With r2SCAN+U, we obtain for BaIn2CrF8 in P-1 an effective density of states for holes at T = 300 K of 5.3e+20 cm⁻³, a spacing between the uppermost valence band and the next one of like spin of 0.18 eV and an E_VBM − E_VBM(opposite spin) of 0.48 eV. With r2SCAN meta-GGA, we obtain for Ba2KO6Pu in P21/c an effective density of states for holes at T = 300 K of 6e+20 cm⁻³, a spacing between the uppermost valence band and the next one of like spin of 0.00 eV and an E_VBM − E_VBM(opposite spin) of 0.10 eV. Calculations on Bi2CuMnO6 in C2 with r2SCAN+U yield an effective density of states for holes at T = 300 K of 1.4e+20 cm⁻³, a spacing between the uppermost valence band and the next one of like spin of 0.09 eV and an E_VBM − E_VBM(opposite spin) of 0.02 eV. With r2SCAN+U, we obtain for MoO2 in Fm-3m an effective density of states for holes at T = 300 K of 3.2e+20 cm⁻³, a spacing between the uppermost valence band and the next one of like spin of 0.80 eV and an E_VBM − E_VBM(opposite spin) of 0.72 eV. With r2SCAN+U+rVV10, we obtain for CsI6MnY in P312 an effective density of states for holes at T = 300 K of 2.4e+20 cm⁻³, a spacing between the uppermost valence band and the next one of like spin of 0.00 eV and an E_VBM − E_VBM(opposite spin) of 0.27 eV. Calculations on K2LiMnO4 in C2/m with r2SCAN+U yield an effective density of states for holes at T = 300 K of 1.6e+20 cm⁻³, a spacing between the uppermost valence band and the next one of like spin of 0.07 eV and an E_VBM − E_VBM(opposite spin) of 1.23 eV. With r2SCAN+rVV10, we obtain for AgCsPuS3 in Cmcm an effective density of states for holes at T = 300 K of 6.5e+19 cm⁻³, a spacing between the uppermost valence band and the next one of like spin of 0.21 eV and an E_VBM − E_VBM(opposite spin) of 0.45 eV. Calculations on Ga3Mo4S24V8 in P1 with r2SCAN meta-GGA yield an effective density of states for holes at T = 300 K of 5.9e+20 cm⁻³, a spacing between the uppermost valence band and the next one of like spin of 0.10 eV and an E_VBM − E_VBM(opposite spin) of 0.04 eV. Calculations on CoCrFeO4 in P41 with r2SCAN+U yield an effective density of states for holes at T = 300 K of 4.5e+20 cm⁻³, a spacing between the uppermost valence band and the next one of like spin of 0.00 eV and an E_VBM − E_VBM(opposite spin) of 0.12 eV. With r2SCAN+U, we obtain for ZnCr2SnO6 in R3 an effective density of states for holes at T = 300 K of 4.6e+20 cm⁻³, a spacing between the uppermost valence band and the next one of like spin of 0.04 eV and an E_VBM − E_VBM(opposite spin) of 1.02 eV. With r2SCAN+rVV10, we obtain for C10H14N8NiO2 in C2/m an effective density of states for holes at T = 300 K of 3.1e+20 cm⁻³, a spacing between the uppermost valence band and the next one of like spin of 0.23 eV and an E_VBM − E_VBM(opposite spin) of 0.10 eV. With r2SCAN meta-GGA, we obtain for Eu3N7P3 in P2/c an effective density of states for holes at T = 300 K of 1.8e+21 cm⁻³, a spacing between the uppermost valence band and the next one of like spin of 0.00 eV and an E_VBM − E_VBM(opposite spin) of 2.78 eV. With r2SCAN+U, we obtain for Mn2NiO6Sn in P1 an effective density of states for holes at T = 300 K of 1.2e+20 cm⁻³, a spacing between the uppermost valence band and the next one of like spin of 0.54 eV and an E_VBM − E_VBM(opposite spin) of 1.24 eV. With r2SCAN+U, we obtain for NiTiO3 in P1 an effective density of states for holes at T = 300 K of 2.3e+20 cm⁻³, a spacing between the uppermost valence band and the next one of like spin of 0.02 eV and an E_VBM − E_VBM(opposite spin) of 0.07 eV. Calculations on AgMnF4 in P21/c with r2SCAN+U yield an effective density of states for holes at T = 300 K of 1.1e+20 cm⁻³, a spacing between the uppermost valence band and the next one of like spin of 0.35 eV and an E_VBM − E_VBM(opposite spin) of 0.15 eV. Calculations on Fr2NaCmCl6 in Fm-3m with r2SCAN+rVV10 yield an effective density of states for holes at T = 300 K of 3.8e+20 cm⁻³, a spacing between the uppermost valence band and the next one of like spin of 0.00 eV and an E_VBM − E_VBM(opposite spin) of 0.54 eV. Calculations on Rb2EuCl4 in I4/mmm with r2SCAN+rVV10 yield an effective density of states for holes at T = 300 K of 2e+21 cm⁻³ and a spacing between the uppermost valence band and the next one of like spin of 0.00 eV. Calculations on K3Te6U2Y in C2/m with r2SCAN+rVV10 yield an effective density of states for holes at T = 300 K of 6.6e+20 cm⁻³, a spacing between the uppermost valence band and the next one of like spin of 0.00 eV and an E_VBM − E_VBM(opposite spin) of 1.42 eV. With r2SCAN+U+rVV10, we obtain for Cl8Co2RbSn in R-3 an effective density of states for holes at T = 300 K of 5.5e+20 cm⁻³, a spacing between the uppermost valence band and the next one of like spin of 1.01 eV and an E_VBM − E_VBM(opposite spin) of 1.13 eV. Calculations on Mn3O8Zn2 in P63mc with r2SCAN+U yield an effective density of states for holes at T = 300 K of 1.8e+20 cm⁻³, a spacing between the uppermost valence band and the next one of like spin of 0.00 eV and an E_VBM − E_VBM(opposite spin) of 0.16 eV. With r2SCAN+rVV10, we obtain for Ag3Cl6Gd in C2 an effective density of states for holes at T = 300 K of 6.1e+20 cm⁻³, a spacing between the uppermost valence band and the next one of like spin of 0.05 eV and an E_VBM − E_VBM(opposite spin) of 0.00 eV.